We ran r2SCAN+rVV10 on tetragonal Dy2O2Te(101) covered by wurtz-stannite Cu2HgSiS4(010) and found that its interface separation energy is 0.69 J/m2, its shortest interatomic distance across the interface is 2.50 Å and its potential step due to the interface dipole is 1.49 eV.
When LaRhZn (P-62m) is calculated with MS2 (remark: doubtful: it includes the strain energy of another functional's geometry), the E_form is -0.60 eV/atom.
When YRh5SnP2 (P4/mmm) is calculated with r2SCAN, the plasma frequency is 1.99 eV, the rms Fermi velocity ⟨v_F²⟩^(1/2) is 2.95 ×10⁵ m/s, the figure of merit ρ0λ is 41.1 ×10⁻¹⁶ Ω m², the min. plasma freq. is 1.11 eV, the maximum Drude plasma frequency is 2.31 eV and the ρλ product along the best axis is 31.2 ×10⁻¹⁶ Ω m².
When SrTiRh (P4/nmm) is calculated with r2SCAN, the imaginary part of the dielectric constant due to interband transitions at 0.5 eV is 22, the imaginary part of the dielectric constant due to interband transitions at 0.75 eV is 20, the imaginary part of the dielectric constant due to interband transitions at 1 eV is 21, the imaginary part of the dielectric constant due to interband transitions at 1.25 eV is 24, the imaginary part of the dielectric constant due to interband transitions at 1.5 eV is 20 and the imaginary part of the dielectric constant due to interband transitions at 2 eV is 14.
We ran DD-RSH-CAM on the v_O defect in C12H10Dy2O16 (P-1) (lattice site 2i, frac. coords [0.02, 0.82, 0.51]) (remark: 4f levels left out) and found that its E(+2/0) - E_VBM is 3.38 eV and its E_CBM - E(+2/0) is 3.20 eV.
When M'-gadolinium tantalate ((001) plane strained biaxially by +2%) is calculated with r2SCAN, the lowest zone-centre optic mode frequency (negative when imaginary) is 95.67 cm^-1.
We ran r2SCAN on CuPd2Te2 (Ibam) and found that its resistivity × MFP, worst axis is 20.4 ×10⁻¹⁶ Ω m².
When V3SbO9 (Cc) is calculated with r2SCAN + spin-orbit coupling, the valence-band spin splitting Δv is 3 meV and the conduction-band spin splitting is 0.00 meV.
We ran r2SCAN+D4 on borazine (BNH2) and found that its hole conductivity effective mass (directional harmonic mean) is 4.979 mₑ.
When MgWNi6 (P4/mmm) is calculated with r2SCAN, the E_form is -0.10 eV/atom.
We ran r2SCAN on RaTiGe3O9 (P-6c2) and found that its theoretical Eg is 3.68 eV.
We ran r2SCAN+rVV10 on In2TeSe2 (C2/m) and found that its E_form is -0.55 eV/atom.